{"formula": "V8Zn2C3N3", "sg": "#164", "xc": "r²SCAN", "unit cell volume (Z = 1) [Å³]": 165.9}
{"formula": "barium calcium arsenide (BaCa2As2)", "sg": "#164", "xc": "HSE06", "unit cell volume [Å³]": 164.9, "number of formula units Z": 1, "volume per atom [Å³]": 32.98}